{"compound": "AgGaLa", "space_group": "P-6m2", "method": "r²SCAN", "single-crystal elastic constant C11 [GPa]": 133, "single-crystal elastic constant C12 [GPa]": 52.4, "single-crystal elastic constant C13 [GPa]": 44.3, "single-crystal elastic constant C33 [GPa]": 69.5, "single-crystal elastic constant C44 [GPa]": 18.0}
{"compound": "CuIr₂Si₃Sr₂", "space_group": "Amm2", "method": "r²SCAN", "R(450 nm) [%]": 41, "R(550 nm) [%]": 49, "R(633 nm) [%]": 51, "R(650 nm) [%]": 51}
{"compound": "Cs3TiOF5", "space_group": "I4mm", "method": "r2SCAN+SOC", "hole-band spin splitting [meV]": 17, "magnitude of the conduction-band spin splitting [meV]": 0.00}
{"compound": "NiPt₅Sc₄", "space_group": "C2/m", "method": "r²SCAN", "imaginary part of the interband dielectric function at 3 eV": 14, "imaginary part of the interband dielectric function at 5 eV": 9.0}
{"compound": "K6CuSi2O8", "space_group": "P-1", "method": "r²SCAN", "net magnetic moment μ [μB/atom]": 0.0}
{"compound": "La6Ge2NS", "space_group": "P21/c", "method": "r2SCAN+rVV10", "Ge 4p orbital occupancy per atom": 3.0, "centre of gravity of the occupied Ge 4p states with respect to the Fermi energy [eV]": -1.67, "N 2p orbital occupancy per atom": 3.9, "centre of gravity of the occupied N 2p states with respect to the Fermi energy [eV]": -3.04, "S 3p orbital occupancy per atom": 4.5, "centre of gravity of the occupied S 3p states with respect to the Fermi energy [eV]": -4.41}
{"compound": "Sb₂SnTe₄", "space_group": "R-3m", "system": "Ag incorporated on the Sb sublattice, site fraction 1/8", "method": "optB88-vdW", "substitutional energy [eV]": 0.6}
{"compound": "C₃In₂N₆", "space_group": "R-3c", "system": "Cr incorporated on the In sublattice", "method": "r2SCAN with HSE06 band edges", "remark": "further charges may be stable", "zero-phonon transition energy for electron capture by the q = +1 defect [eV]": 2.76, "lattice relaxation energy for electron capture by the +1 charge state [eV]": 0.51, "avg. phonon energy (e⁻ capture at q = +1) [meV]": 90, "Huang–Rhys factor S (lower bound, electron capture, q = +1)": 5.7, "luminescence peak if a centre of charge +1 captures an electron radiatively [eV]": 2.24}